With r2SCAN, we obtain for a (10$\bar{1}$0) slab of TaNiP$_8$ (space group P$\bar{3}$1c) (outermost layer TaP$_4$, subsurface 2 P) a surface energy σ of 1.13 J m⁻².
With r2SCAN, we obtain for cattierite (CoS$_2$) a one-dimensional rms displacement of Co atoms at 298 K of 0.065 angstrom and a one-dimensional rms displacement of S atoms at 298 K of 0.067 angstrom.
With r2SCAN+rVV10, we obtain for Fm-3m Rh(110) on F-43m ZnS(110) (remark: this method failed a lab check: work of separation) an interfacial work of separation of 2.38 J m⁻².
With r2SCAN+rVV10, we obtain for Ba$_2$AlSb$_2$ (space group Ibam) a K$_0$ of 34 GPa.
Calculations on CaPt$_2$Sb$_2$ (space group P2$_1$/m) with r2SCAN yield a hyperbolic spectral bandwidth Δ(ħω) of 0.00 eV and a ⟨ε$_2$^inter⟩ (800–2500 nm) of 37.
With r2SCAN and r2SCAN+rVV10, we obtain for ZnBeTe$_2$ (space group I$\bar{4}$2d) (remark: signs depend on the cell's orientation) a Pockels tensor component r$_{63}$ of -1.84 pm/V and a Pockels tensor component r$_{41}$ of -1.61 pm/V.
Calculations on Sc$_4$PdAl$_3$ (space group P4/mmm) with r2SCAN (remark: metallic, and in good metals electrons carry most of the heat) yield a Pugh's ratio B/G of 2.03, a longitudinal speed of sound of 6.07 km s⁻¹, a transverse elastic wave velocity v$_t$ of 3.31 km s⁻¹, an average sound speed v$_{avg}$ of 3.69 km s⁻¹, a Debye temperature of 413 K and a minimum lattice contribution to the thermal conductivity of 1.0 W/(m K).
Calculations on CoRu$_2$Ir$_3$ (space group P2$_1$/m) with r2SCAN yield an average volume of cobalt atoms by Bader partitioning of 9.8 Å3, an average volume of ruthenium atoms by Bader partitioning of 12.9 Å3 and an average volume of iridium atoms by Bader partitioning of 15.1 Å3.
With HSE06 + SOC, we obtain for electrons in ordered Ga$_{0.5}$Al$_{0.5}$F$_3$ (space group R$\bar{3}$) a Seebeck coefficient at 900 K and a carrier concentration of 1e+18 cm⁻³ of -563 uV/K, a Seebeck coefficient at 900 K and a carrier concentration of 1e+19 cm⁻³ of -366 uV/K and a Seebeck coefficient at 900 K and a carrier concentration of 1e+20 cm⁻³ of -179 uV/K.
Calculations on BaMg$_2$O$_3$ (space group Immm) with r2SCAN+U ΔSCF yield a Ce³⁺ Stokes shift of 0.18 eV.
Calculations on Ba$_4$Mn$_3$O$_7$(BO$_3$) (space group Amm2) (at 300 kelvin) with r2SCAN+U yield a lattice thermal conductivity (k$_L$) of 1.7 W/(m K), a phonon thermal conductivity of the isotopically pure crystal of 1.7 W/(m K), a phonon thermal conductivity κ$_{ph}$ in grains of size 100 nm of 1.6 W/(m K), a lattice contribution to the thermal diffusivity of 0.72 mm²/s, an isochoric volumetric heat capacity of 2.35 MJ/(m³ K) and a heat-capacity-weighted anharmonic linewidth (% of frequency) of 7.5.
With r2SCAN+rVV10, we obtain for Sr$_3$In$_2$As$_4$ (space group Pnnm) (at 600 kelvin) a frequency at which the normalised accumulated lattice thermal conductivity for 100 nm crystallites reaches 50% of 47 cm^-1 and a frequency at which the normalised accumulated lattice thermal conductivity for 100 nm crystallites reaches 90% of 123 cm^-1.
Calculations on Ti$_2$NbAl$_5$ (space group I4/mmm) with optB88-vdW yield a mean density of states in a window of roughly ±0.2 eV centred on E$_F$ of 0.617 states/eV per atom.
Calculations on malayaite (CaSnSiO$_5$) with optB86b-vdW yield a calculated band-gap energy of 3.45 eV.
Calculations on Cu$_2$GeS$_3$ (space group Cmc2$_1$) with r2SCAN yield a distance to the convex hull of 16 meV/atom, an E$_{coh}$ of 3.82 eV per atom and a ρ$_{calc}$ of 4.48 g/cm3. In the lab, Cu2GeS3 (diamond type) shows a density of 4.39 g/cm³ (calculated from lattice constant).
Calculations on alpha-CsSO2F (space group Pnma) with r2SCAN+rVV10 yield a K$_0$ of 20 GPa.
With r2SCAN with HSE06 band edges, we obtain for interstitial H in Zn2SnO4 (space group P4122) (in the growth that favours it most) a midgap formation energy of -0.04 eV.
With HSE06, we obtain for a (11$\bar{2}$0) slab of ordered In$_{0.2}$Ga$_{0.8}$As$_{0.4}$Sb$_{0.6}$ (space group R3m) (6.4 Å thick) a surface electron affinity of 4.42 eV.
With r2SCAN, we obtain for Hf2BiAs (space group R3m) a Fermi-level density of states of 0.072 per eV per atom.
With r2SCAN+rVV10, we obtain for C6H24B2CrN2 (space group C2/c) an average volume of nitrogen atoms by Bader partitioning of 8.9 Å3, an average volume of hydrogen atoms by Bader partitioning of 7.6 Å3, an average volume of chromium atoms by Bader partitioning of 12.9 Å3, an average volume of boron atoms by Bader partitioning of 3.8 Å3 and an average volume of carbon atoms by Bader partitioning of 8.4 Å3.
Calculations on TiSeS (space group P$\bar{4}$m2) with rev-vdW-DF2 yield a ρ$_{calc}$ of 3.424 g/cm3, an average nearest-neighbor distance of 2.343 angstrom, a lattice parameter along the a axis of 3.701 angstrom, a cell parameter along the c axis of 11.25 angstrom and a ⟨d$_{NN}$⟩ (Ti site, 4-fold coordination) of 2.343 angstrom.
With r2SCAN, we obtain for MgIn$_2$N$_2$ (space group R$\bar{3}$m) a strongest infrared line wavenumber of 374 cm^-1, an infrared intensity I$_{IR}$ of the strongest IR-active phonon of 3735 km/mol, a ΣI_IR of 6074 km/mol and a maximum polar-mode LO frequency ω$_{LO}$ of 547 cm^-1.
Calculations on Cs$_2$AgSbCl$_6$ double perovskite (space group Fm$\bar{3}$m) with r2SCAN+rVV10 yield a F$_{vib}$(50 K) of 17 meV/atom, a F$_{vib}$(100 K) of 8 meV/atom, a F$_{vib}$(200 K) of -24 meV/atom, a F$_{vib}$(298 K) of -68 meV/atom, a F$_{vib}$(600 K) of -247 meV/atom and a F$_{vib}$(1000 K) of -544 meV/atom.
With r2SCAN+rVV10, we obtain for Ag(001) on NaF(110) (rock salt structure) (remark: this method failed a lab check: a work of adhesion's change between two substrates) an interfacial work of separation of 0.490 J m⁻², a work of adhesion (limited to the metal's work of cohesion) of 0.485 J m⁻² and a wetting angle θ of 129 °.